First-principles data

A dilute Ga solute in Nb3B4 in Immm was studied in r2SCAN meta-GGA, where its B-site substitutional solution enthalpy of Ga equals 1.92 eV, its solution energy of Ga on the B site at saturation equals 2.07 eV and its misfit volume of substitutional gallium on the boron sublattice equals 10.1 Å^3.